Within r2SCANh, Sc15W16MoN48 in P1 is found to have a ΔH_f of -1.0 eV/atom. Ba2MgCu3Sb4 in P-4m2, #115 was studied in r2SCAN+rVV10, where its rigidity modulus equals 34.2 GPa, its Young's modulus E equals 86.3 GPa, its Poisson's ratio σ equals 0.26, its theoretical density equals 6.60 g/cc, its bulk modulus (K) equals 60.5 GPa and its A^U equals 0.27.